Compound	Space group	Case	Theory	Static dielectric constant	measured
LuIn2F9	C2/c	-	r2SCAN meta-GGA	5.0	-
ordered ZnS0.5Se0.5	P3m1, trigonal	under 1 GPa pressure	DFT (PBEsol)	9.3	-
tristrontium tungstate (Sr3WO6)	R-3, rhombohedral	-	r2SCAN meta-GGA	27.8	-
orthorhombic perovskite BTO	-	ε_[010] = +2%, uniaxial	DFT (PBE)	58.6	unstrained BaTiO3 (orthorhombic perovskite, Amm2): static permittivity = 800 (213 to 268 K, approximate, below 100 MHz)
ZnBe(SeCN)4	P21, monoclinic	-	r2SCAN meta-GGA	4.0	-
cubic rubidium zinc fluoride	-	-	r²SCAN+D4	7.3	-
RbSbS2	C2/c, monoclinic	-	r²SCAN+rVV10	13.9	-
Re3SnAs6	R-3m, rhombohedral	-	r²SCAN+rVV10	33.7	-